Simulation summary

| crystal | symmetry | system | functional | median free path (heat carriers) [nm] | median speed (heat carriers) [km/s] | median lifetime (heat carriers) [ps] |
|---|---|---|---|---|---|---|
| Fe₂Cs₃S₄ | No. 62 | T = 300 K | r2SCAN+rVV10 | 3.5 | 1.4 | 4.0 |